Calculated properties

[r²SCAN] rubidium lithium zinc oxide RbLiZnO2 [P3m1, No. 156]: electron effective mass m* = 0.32 mₑ
[BEEF-vdW] InSbS2 [P2/m]: mean density of states in a window of roughly ±0.2 eV centred on E_F = 0.139 states/eV per atom
[HSE] a-Te-Ge-Se-As (30 at.% Ge, 24.4 at.% Se and 12 at.% As, balance Te) (remark: a learned potential made the glass): theoretical bandgap without tail states = 1.538 eV
[r2SCAN with HSE06 band edges] Nb3Au2 on AlGaSb2(001) (remark: this method failed its lab check): n-type barrier height = 0.48 eV, p-type barrier height = 0.37 eV
[r2SCAN+rVV10] barium niobium sulfide Ba11Nb6S28 [P1, No. 1]: energy above the ground-state hull = 0.0 meV/atom, crystal binding energy relative to isolated atoms = 5.14 eV per atom, ρ_calc = 4.30 g/cm3
[r2SCAN+D3(BJ)] hafnium platinum sulfide Hf2PtS6 [P-3m1, No. 164], ε = +2% along [11-20], all other strain components zero: minimum optical phonon frequency ω_min at the Γ point (imaginary modes negative) = 19.98 cm⁻¹
[SevenNet-0 (machine-learned potential)] manganese zinc silicide MnZnSi [P4/nmm, No. 129] (remark: not the ground state): compression modulus = 96 GPa
[GFN1-xTB (tight binding)] B2NP [P3m1, No. 156], under biaxial strain of +1% in the (10-10) plane: minimum optical phonon frequency ω_min at the Γ point (imaginary modes negative) = 270.0 cm⁻¹
[r²SCAN] Sb2O2Se [I4/mmm] (remark: doubtful: the gap is so narrow that the bands may be inverted): hole conductivity effective mass (directional harmonic mean) = 0.466 mₑ
[optB88-vdW] Nb-Cu-Au-Zn compound Nb3CuAu2Zn6 [Cmmm, No. 65], ε = -3.6% along [010], all other strain components zero: theoretical energy band gap = 0.00 eV
[r2SCAN with HSE06 band edges] CuGaSSe [I212121, No. 24], Fe_{Cu} center, growth conditions giving the lowest defect formation energy: defect formation energy E^f for a mid-gap Fermi level = 0.47 eV
[r2SCAN+U+rVV10] thallium chromium bromide TlCr2Br6 [P-31m, No. 162]: closest Cr–Br contact distance = 2.58 angstrom, closest Tl–Br contact distance = 3.23 angstrom
[GGA-PBEsol] Sc-Pd-Au compound ScPd14Au [P4/mmm, No. 123], Va_{Pd}^0 center (site 2 of 5), calculated in a cell of 32 atoms: mean density of states in a window of roughly ±0.4 eV centred on E_F = 1.257 states/eV per atom
[r²SCAN] BaCuFS [P4/nmm, No. 129]: conduction-band effective mass parallel to the ab plane = 0.37 mₑ, electron effective mass m_e* along the c direction = 1.6 mₑ
[r2SCAN+rVV10] KBiTe2 [R-3m]: mean phonon frequency ⟨ω⟩ for K atoms = 109 cm⁻¹, mean phonon frequency ⟨ω⟩ for Bi atoms = 68 cm⁻¹, mean phonon frequency ⟨ω⟩ for Te atoms = 87 cm⁻¹
[r2SCAN+rVV10] a-Se-S-In (31 at.% S and 8 at.% In, balance Se) (remark: a learned potential made the glass): harmonic heat capacity at 100 K = 0.247 J/g·K, harmonic heat capacity at 150 K = 0.295 J/g·K, harmonic heat capacity at 200 K = 0.322 J/g·K, harmonic heat capacity at 250 K = 0.337 J/g·K, harmonic heat capacity at room temperature = 0.346 J/g·K, harmonic heat capacity at 400 K = 0.356 J/g·K